Calculated properties

Calculations on Y2MnPt3Al4 [P-4m2] with r2SCAN yield a normalized volume derivative of the magnetic moment, (V/M)(dM/dV) of 0.58 and a B of 120 GPa.
Calculations on CsRb2IrCl6 [Pmmn] with r2SCAN+rVV10 yield a distance to the convex hull of 53 meV per atom, an E_coh per atom of 3.48 eV/atom, a crystal density of 3.51 g/cc and a formation energy with SOC of -1.694 eV/atom.
With LDA, we obtain for SrAg5 [F-43m] a D(E) averaged from about 0.2 eV below to about 0.2 eV above EF of 0.505 states/eV per atom.
Calculations on a sulfur atom occupying a fluorine lattice site (S_F) in Sn3F8 [P2_1/c] (site 4e at 0.31 0.04 0.14) with r2SCAN+rVV10 with HSE06 band edges yield a zero-phonon line (ZPL) for electron capture at q = 0 of 2.82 eV, a Franck–Condon shift for electron capture at charge 0 of 1.23 eV, a mean phonon energy ħω for electron capture at q = 0 of 44 meV, a lower bound to the Huang-Rhys S factor for electron capture at a centre in charge state 0 of 28.1, a classical activation energy for non-radiative electron capture by a centre of charge 0 of 0.51 eV and an emission peak energy for radiative electron capture in charge state 0 of 1.59 eV.
With r2SCAN+rVV10, we obtain for C18H24I2 [P-1] an effective electron mass at 2° to the [1−10] direction of 1.2 m_0, an effective electron mass at 7° to the [11−1] direction of 7.4 m_0 and an effective electron mass at 7° to the [111] direction of 11 m_0.
With r2SCAN, we obtain for Sc5Rh6Au [Immm] a N(EF) of 0.33 per eV per atom.
With r2SCAN, we obtain for BaAl4O7 [Pmn2_1] a single-axis rms displacement u_rms (Ba, 0 K) of 0.044 Å, a single-axis rms displacement u_rms (Al, 0 K) of 0.045 Å and a single-axis rms displacement u_rms (O, 0 K) of 0.059 Å.
Calculations on RbPaTe2Cl [P2_1/m] with r2SCAN+rVV10 yield a magnitude of the Cl quadrupole coupling constant of 6.02 MHz and a highest NQR transition frequency for Cl of 3.01 MHz.
With r2SCAN + spin-orbit coupling, we obtain for mobile electrons in KAlP4O12 [C2/m] a S at carrier concentration 1e+18 cm⁻³ and T = 900 K of -560 uV/K, a S at carrier concentration 1e+19 cm⁻³ and T = 900 K of -363 uV/K and a S at carrier concentration 1e+20 cm⁻³ and T = 900 K of -177 uV/K.
Calculations on the Mössbauer hyperfine parameters of 119Sn in Ag3Ga2Sn [Cmcm] with r2SCAN yield a Sn isomer shift relative to CaSnO3 or SnO2 of 2.46 mm/s, a quadrupole splitting ΔEQ of Sn of 0.70 mm/s, a tin electric field gradient (Vzz) of -8.20 ×10²¹ V/m² and a η of the EFG at Sn of 0.45.
With r2SCAN+rVV10, we obtain for CdIn6Cl8 [R-3] a V/N of 29.6 Å3/atom.
With PBEsol+DMFT at 600 K with J = 0.32 eV and a fixed double counting, paramagnetic, we obtain for VNi2Sn2 [P2_1/c] (j: 0.32, double counting: fixed, bands: pbesol, kelvin: 600) a band gap of the paramagnetic state from DMFT of 0.0 eV, a DFT+DMFT mass enhancement factor of 1.50, a Sommerfeld coefficient γ per formula unit from DMFT of 21.4 mJ/(mol K²), a maximum persistent local moment μ_loc (one Cartesian component, paramagnetic DMFT) of 0.66 Bohr magnetons and a largest DMFT instantaneous local moment m_inst along the spin quantisation axis of 1.87 Bohr magnetons.
Calculations on Ba2LaAlTe5 [Cmc2_1] with r2SCAN+rVV10 yield an electron effective mass me* along the a direction of 0.18 m_0, an electron effective mass along the c axis of 0.64 m_0 and an effective electron mass in the b direction of 4.6 m_0.
Calculations on F on Se's site in Cu2MgSiSeS3 [Cm] (in the growth that favours it most) with r2SCAN with HSE06 band edges yield a formation energy with the Fermi level at midgap of 2.22 eV.
With r2SCAN shifted to the HSE06 gap, we obtain for BeCN2 [I-42d] a n⊥c (λ = 589 nm) of 1.72 and an index of refraction along c at a wavelength of 589 nm of 2.36.
Calculations on AgYSSe [R3m] (on the lattice of NaYSSe) with HSE06+BSE yield a binding energy Eb of the lowest-energy direct exciton of 0.295 eV and a n_BSE(589 nm) of 2.971.
Calculations on the (10-10) surface of Nb3W2Si3C [P63/mcm] with r2SCAN yield a vacuum work function of 4.81 eV.
With EAM (force field), we obtain for TaTiMo3 [I4mm] (remark: without LO-TO splitting) an ω_max(Γ) of 254 cm^-1.
Calculations on FePd2Cu2 [C2/m] with r2SCAN yield a normalized volume derivative of the magnetic moment, (V/M)(dM/dV) of 0.28 and a B of 172 GPa.
With r2SCAN + spin-orbit coupling, we obtain for ZnHfN2 [I4_1/amd] an intrinsic Seebeck coefficient at 900 K of -177 uV/K.
With r2SCAN+rVV10, we obtain for C6H6BNO4 [P2_1/c] an effective mass of holes in the a direction of 1.6 m_0 and a m*h,b of 7.3 m_0.
With r2SCAN, we obtain for Yb5Si3 [P6_3/mcm] a magnetization of 0.081 T and an electron spin polarisation at εF of -73 %.
With r2SCAN, we obtain for Cs3Pm(PO4)2 [P-3m1] a V/N of 18.4 Å3/atom.
Calculations on CaIr2In2 [I4/mmm] (started as Fmmm) with MACE-MPA-0 (machine-learned potential) yield a VRH shear modulus G of 21.45 GPa, a VRH Young's modulus of 59.49 GPa, a C11 of 109.2 GPa, a C12 of 57.77 GPa, a C13 of 85.61 GPa and a C33 of 145.0 GPa.